DFT results

1. ZnCuP (space group P3m1): r2SCAN meta-GGA energy above the hull (EAH) 66 meV per atom, cohesive energy per atom 3.06 eV atom⁻¹, N(EF) 0.17 per eV per atom, unrenormalized Sommerfeld coefficient γ0 1.20 mJ/(mol K²), calculated density 5.72 g/cm3
2. ScTiB3 (space group Cmcm): r2SCAN meta-GGA energy above the hull (EAH) 70 meV per atom, cohesive energy per atom 6.33 eV atom⁻¹, N(EF) 0.35 per eV per atom, unrenormalized Sommerfeld coefficient γ0 4.10 mJ/(mol K²), calculated density 4.06 g/cm3
3. BaMnIrAs2 (space group I-4m2): r2SCAN meta-GGA energy above the hull (EAH) 74 meV per atom, cohesive energy per atom 4.42 eV atom⁻¹, N(EF) 0.43 per eV per atom, unrenormalized Sommerfeld coefficient γ0 5.10 mJ/(mol K²), calculated density 8.21 g/cm3, formation energy with SOC -0.794 eV atom⁻¹
4. In₂NiMg₂ (space group I4₁/amd): r2SCAN meta-GGA energy above the hull (EAH) 63 meV per atom, cohesive energy per atom 2.70 eV atom⁻¹, N(EF) 0.44 per eV per atom, unrenormalized Sommerfeld coefficient γ0 5.25 mJ/(mol K²), calculated density 5.49 g/cm3
5. In₃PtPd₂La₃ (space group P6̄2m): r2SCAN meta-GGA energy above the hull (EAH) 24 meV per atom, cohesive energy per atom 4.60 eV atom⁻¹, N(EF) 0.90 per eV per atom, unrenormalized Sommerfeld coefficient γ0 18.99 mJ/(mol K²), calculated density 8.93 g/cm3, formation energy with SOC -0.940 eV atom⁻¹
6. PdIrLa₂P₂O₂ (space group P4̄m2): r2SCAN meta-GGA energy above the hull (EAH) 46 meV per atom, cohesive energy per atom 6.05 eV atom⁻¹, N(EF) 0.44 per eV per atom, unrenormalized Sommerfeld coefficient γ0 8.40 mJ/(mol K²), calculated density 7.82 g/cm3, formation energy with SOC -2.109 eV atom⁻¹
7. Ir₈MgSr₃ (space group R3m): r2SCAN meta-GGA energy above the hull (EAH) 89 meV per atom, cohesive energy per atom 5.62 eV atom⁻¹, N(EF) 0.74 per eV per atom, unrenormalized Sommerfeld coefficient γ0 21.0 mJ/(mol K²), calculated density 13.74 g/cm3, formation energy with SOC -0.286 eV atom⁻¹
8. Sc5PS5 (space group C2/m): r2SCAN meta-GGA energy above the hull (EAH) 0.0 meV per atom, cohesive energy per atom 5.62 eV atom⁻¹, N(EF) 0.30 per eV per atom, unrenormalized Sommerfeld coefficient γ0 7.8 mJ/(mol K²), calculated density 3.25 g/cm3
9. HfFe2Al10 (space group Cmcm): r2SCAN meta-GGA energy above the hull (EAH) 38 meV per atom, cohesive energy per atom 4.21 eV atom⁻¹, N(EF) 0.23 per eV per atom, unrenormalized Sommerfeld coefficient γ0 7.0 mJ/(mol K²), calculated density 4.87 g/cm3, formation energy with SOC -0.241 eV atom⁻¹
10. GaNiMg₁₄ (space group Amm2): r2SCAN meta-GGA energy above the hull (EAH) 83 meV per atom, cohesive energy per atom 1.95 eV atom⁻¹, N(EF) 0.35 per eV per atom, unrenormalized Sommerfeld coefficient γ0 13.1 mJ/(mol K²), calculated density 2.34 g/cm3
11. ZnCr₃S₆O₂₄ (space group R3): r2SCAN+U energy above the hull (EAH) 18 meV per atom, N(EF) 0.20 per eV per atom, unrenormalized Sommerfeld coefficient γ0 16.0 mJ/(mol K²), calculated density 3.12 g/cm3
12. Pd₂LaCa₂ (space group P2₁/m): r2SCAN meta-GGA energy above the hull (EAH) 65 meV per atom, cohesive energy per atom 3.86 eV atom⁻¹, N(EF) 0.57 per eV per atom, unrenormalized Sommerfeld coefficient γ0 6.65 mJ/(mol K²), calculated density 5.05 g/cm3
13. Ca₂Ba (space group Immm): r2SCAN meta-GGA energy above the hull (EAH) 34 meV per atom, cohesive energy per atom 2.04 eV atom⁻¹, N(EF) 1.00 per eV per atom, unrenormalized Sommerfeld coefficient γ0 7.08 mJ/(mol K²), calculated density 2.40 g/cm3
14. Rh₄Mn₃Ti (space group P4/mmm): r2SCAN meta-GGA energy above the hull (EAH) 27 meV per atom, cohesive energy per atom 5.11 eV atom⁻¹, N(EF) 0.51 per eV per atom, unrenormalized Sommerfeld coefficient γ0 9.68 mJ/(mol K²), calculated density 9.12 g/cm3
15. GaZn₃La₄ (space group R3̄m): r2SCAN meta-GGA energy above the hull (EAH) 18 meV per atom, cohesive energy per atom 3.28 eV atom⁻¹, N(EF) 1.11 per eV per atom, unrenormalized Sommerfeld coefficient γ0 21.04 mJ/(mol K²), calculated density 6.42 g/cm3
16. Ga₄Zn₄Y₃ (space group Immm): r2SCAN meta-GGA energy above the hull (EAH) 35 meV per atom, cohesive energy per atom 3.27 eV atom⁻¹, N(EF) 0.44 per eV per atom, unrenormalized Sommerfeld coefficient γ0 11.4 mJ/(mol K²), calculated density 6.31 g/cm3